DFT results

[PBE+rVV10L] wurtzite BP [P63mc]: volume of the unit cell (4 atoms) = 46.75 Å³
[GGA-PBEsol] Ca2AuSb [Fm-3m]: volume of the unit cell (Z = 4) = 404.0 Å³
[r²SCAN+rVV10] WSBr4 [I4]: volume of the unit cell = 365.2 Å³, number of atoms in the cell = 12
[MACE-MPA-0+D3(BJ) (machine-learned potential)] InTe [R3m]: volume of the unit cell (hexagonal axes) = 422.7 Å³, number of atoms in the cell = 12, volume per atom = 35.23 Å³